DFT results

With r2SCAN+rVV10, we obtain for C2H4O2N2 in P21/c a heat capacity per unit mass at constant volume and 298 K of 1.13 J/g·K.